DFT results

At the r2SCAN meta-GGA level, YCuSi(10-10) surface in P63/mmc (top layer a half-occupied layer of Y, then CuSi) shows an azimuthally averaged tensile surface stress of -0.2 N/m.
At the r2SCAN meta-GGA level, cubic Laves phase ZrCo2(110) surface (top layer a half-occupied layer of Co, then ZrCo) shows an azimuthally averaged tensile surface stress of 1.7 N/m.
According to r2SCAN meta-GGA, CsCl-type VRu(110) surface (top layer VRu, then VRu) has an azimuthally averaged tensile surface stress of 3.2 N/m.
According to r2SCAN meta-GGA, Ba2IrO4(103) surface in I41/acd (top layer BaO2, then Ir) has an azimuthally averaged tensile surface stress of -0.6 N/m.
At the r2SCAN+U+rVV10 level, Rb3Mn2Cl7(001) surface in I4/mmm (top layer Cl, then Rb) shows an azimuthally averaged tensile surface stress of 0.0 N/m.
At the r2SCAN meta-GGA level, the (011) surface of SrCa2Zn4 in Immm (ending in half a plane of Sr over Zn) shows an azimuthally averaged tensile surface stress of 0.0 N/m.
At the r2SCAN meta-GGA level, Nb2GeSiSb2(100) surface in P-4m2 (top layer a half-occupied layer of NbGeSb, then NbSiSb) shows an azimuthally averaged tensile surface stress of 1.5 N/m.
At the r2SCAN meta-GGA level, Sr2Cu3O4Br2(103) surface in I4/mmm (top layer a half-occupied layer of Cu, then O2Br) shows an azimuthally averaged tensile surface stress of 0.3 N/m.
According to r2SCAN meta-GGA, BaSn2(01-11) surface in P-3m1 (top layer Sn, then Ba) has an azimuthally averaged tensile surface stress of 0.9 N/m.
At the r2SCAN meta-GGA level, Pt3Ge(11-1) surface in C2/m (top layer Pt, then PtGe) shows an azimuthally averaged tensile surface stress of 5.0 N/m.
According to r2SCAN+rVV10, C3H10N2TeZn(100) surface in Pbcm (top layer H, then CH2) has an azimuthally averaged tensile surface stress of 0.0 N/m.
At the r2SCAN meta-GGA level, SnMo6Se8(11-20) surface in R-3 (top layer a half-occupied layer of Se, then a half-occupied layer of Se and Mo) shows an azimuthally averaged tensile surface stress of 0.4 N/m.
At the r2SCAN+rVV10 level, InGeS3(2-1-15) surface in P-31m (top layer Ge0.5S1.5 (out of InGeS3), then InGe0.5S1.5 (out of InGeS3) and InGeS3) shows an azimuthally averaged tensile surface stress of 0.2 N/m.
At the r2SCAN meta-GGA level, Sc3NiC4(001) surface in Immm (top layer Sc, then 2 C) shows an azimuthally averaged tensile surface stress of 2.8 N/m.
At the r2SCAN meta-GGA level, Pr6N3S4Br(101) surface in Pnma (top layer Pr, then Pr2NS2Br) (remark: 4f levels left out) shows an azimuthally averaged tensile surface stress of 0.6 N/m.
At the r2SCAN meta-GGA level, Sc4Pd2CuGa(11-20) surface in R-3m (top layer Sc4Pd2CuGa, then Sc4Pd2CuGa) shows an azimuthally averaged tensile surface stress of 1.7 N/m.
According to r2SCAN meta-GGA, AuCu3-type LaPd3(100) surface (top layer a half-occupied layer of Pd, then LaPd) has an azimuthally averaged tensile surface stress of 0.2 N/m.
At the r2SCAN+rVV10 level, the (001) surface of Rb3SmP2S8 in P21 (ending in Rb over S) (remark: 4f levels left out) shows an azimuthally averaged tensile surface stress of 0.0 N/m.
At the r2SCAN meta-GGA level, the (100) surface of LiBeAs in P4/nmm (ending in LiBeAs over LiBeAs) shows an azimuthally averaged tensile surface stress of 0.3 N/m.
At the r2SCAN meta-GGA level, DyFe4Al8(110) surface in I4/mmm (top layer a half-occupied layer of Fe, then 2 Al) shows an azimuthally averaged tensile surface stress of 0.7 N/m.
At the r2SCAN meta-GGA level, ScMg3Au2(010) surface in Pmc21 (top layer Mg, then Au) shows an azimuthally averaged tensile surface stress of -0.7 N/m.
At the r2SCAN+rVV10 level, a (100) slab of bismuth triselenide (Bi2Se3) in C2/m (top layer Se, then Bi and Se) shows an azimuthally averaged tensile surface stress of 0.3 N/m.
At the r2SCAN meta-GGA level, ε-Cu3Sn(010) surface in Pmmn (top layer a half-occupied layer of Cu, then CuSn) shows an azimuthally averaged tensile surface stress of 1.0 N/m.
According to r2SCAN meta-GGA, AgAu3Zn2(110) surface in Cmmm (top layer a half-occupied layer of Ag, then Au) has an azimuthally averaged tensile surface stress of 1.3 N/m.
According to r2SCAN meta-GGA, GaTi8N4(310) surface in I4/m (top layer Ti, then Ti) has an azimuthally averaged tensile surface stress of 1.5 N/m.
According to r2SCAN+U, MnTaO4(11-1) surface in P2/c (top layer O, then O, O and MnTa) has an azimuthally averaged tensile surface stress of 3.2 N/m.
According to r2SCAN meta-GGA, Zr3O(0001) surface in P6322 (top layer a half-occupied layer of O, then 3 Zr) has an azimuthally averaged tensile surface stress of 0.8 N/m.
At the r2SCAN meta-GGA level, Mg7Zr(103) surface in I4/mmm (top layer a half-occupied layer of Mg, then Mg and Mg) shows an azimuthally averaged tensile surface stress of 0.4 N/m.
At the r2SCAN meta-GGA level, Tm2Mo2C3(20-1) surface in C2/m (top layer a half-occupied layer of C, then Tm) shows an azimuthally averaged tensile surface stress of -1.1 N/m.
According to r2SCAN meta-GGA, Sr5InGe2(101) surface in I4/mcm (top layer a half-occupied layer of In, then Sr) has an azimuthally averaged tensile surface stress of 0.0 N/m.
According to r2SCAN meta-GGA, Mo5Ge3(110) surface in I4/mcm (top layer a half-occupied layer of Ge, then 2 Mo) has an azimuthally averaged tensile surface stress of 3.0 N/m.
According to r2SCAN meta-GGA, the (1-10) surface of Sr16Cu8O23 in P-1 (ending in Sr8O8 over Cu8O7) has an azimuthally averaged tensile surface stress of 2.0 N/m.